{"compound": "CrZn6Ga6", "space_group": "C2/m", "method": "r2SCAN meta-GGA", "volume of the unit cell (26 atoms) [Å³]": 415.3, "volume per atom [Å³]": 15.97}
{"compound": "BaFe2P4O14", "space_group": "C2/c", "method": "GGA-PBEsol", "remark": "not the ground state", "cell volume (Z = 4) [Å³]": 1058}